Computed values

* 2H-VS2 in P63/mmc: rVV10 (remark: other calculations of this phase find no net moment) net magnetic moment 0.87 μB per formula unit
* BaZn4S5 in P213: r²SCAN+rVV10 net magnetic moment 0.00 μB per formula unit
* Y2Co3Rh in R-3m: r2SCAN meta-GGA (remark: not the ground state) net magnetic moment 3.77 μB per formula unit
* NiAlTeO6 in P42nm: r²SCAN+U net magnetic moment 0.00 μB per formula unit
* Fe4RuCo4Ni in Pm: DFT (PBEsol) (remark: doubtful; another spin order may be lower) net magnetic moment 18.45 μB per formula unit
* LaMoSbO6 in P-1: r2SCAN meta-GGA net magnetic moment 0.00 μB per formula unit
* Ce6TaO12 in R-3: r2SCAN meta-GGA (remark: the magnetic order is undecided) net magnetic moment 5.00 μB per formula unit
* MgMn4Se5 in Cmcm: r²SCAN+rVV10 net magnetic moment 0.00 μB per formula unit
* Na3AuN4 in P4/mmm: r2SCAN meta-GGA net magnetic moment 0.00 μB per formula unit
* SrRh2O6 in P-31m: DFT-LDA net magnetic moment 0.09 μB per formula unit
* Li2CuCoO4 in Imma: r2SCAN meta-GGA net magnetic moment 0.00 μB per formula unit
* CaFe2I8 in C2/m: r2SCAN meta-GGA net magnetic moment 0.00 μB per formula unit
* Ta3Mn8Cd in P3m1: HSE06 hybrid DFT (remark: another spin order may be lower) net magnetic moment 16.32 μB per formula unit
* Yb4AmO(BO3)3 in Cm: r2SCAN meta-GGA net magnetic moment 0.30 μB per formula unit
* MnVAs2Br2 in Pm: MS2 (remark: another spin order may be lower) net magnetic moment 4.13 μB per formula unit
* CdZn3Sb8O16 in C2: r²SCAN+rVV10 net magnetic moment 0.00 μB per formula unit
* Hf3Os3Be2Si in P-62m: r2SCAN meta-GGA net magnetic moment 0.00 μB per formula unit
* RbCsCuBr4 in I-4m2: r2SCAN meta-GGA (remark: another spin order may be lower) net magnetic moment 1.00 μB per formula unit
* Pt4CoNi in P4/nmm: LDA (VWN) (remark: another spin order may be lower) net magnetic moment 3.74 μB per formula unit
* Na5Ge3 in P63/mcm: r2SCAN meta-GGA net magnetic moment 0.00 μB per formula unit
* Li3Cu2Al4 in P-3m1: r2SCAN meta-GGA net magnetic moment 0.00 μB per formula unit
* Na4Tl4Al6Si6O24BrF in P2: r2SCAN meta-GGA net magnetic moment 0.00 μB per formula unit
* Ru2Co in P-3m1: DFT-LDA (remark: other calculations of this phase find no net moment) net magnetic moment 0.51 μB per formula unit
* WO3 (tungsten trioxide) in P6mm: r2SCAN meta-GGA net magnetic moment 0.00 μB per formula unit
* CaCrB3O7 in Cmme: r2SCAN meta-GGA net magnetic moment 3.0 μB per formula unit
* Ba2Cu2CoO2S2 in I4/mmm: r2SCAN meta-GGA net magnetic moment 0.00 μB per formula unit
* Rh4PtGa12 in Amm2: r2SCAN meta-GGA net magnetic moment 0.00 μB per formula unit
* UGa3 in P4/mmm: r2SCAN meta-GGA (remark: not the ground state) net magnetic moment 0.00 μB per formula unit
* Cu2CoAl3 in P4/mmm: PBEsol+SOC net magnetic moment 0.37 μB per formula unit
* K3InV2Cl9 in P-3m1: r²SCAN+U+rVV10 net magnetic moment 0.00 μB per formula unit
* Ca2NiSn2O7 in P-421m: PBE+U net magnetic moment 0.00 μB per formula unit
* SrCa15LaCu31O64 in P1: r²SCAN+U net magnetic moment 0.00 μB per formula unit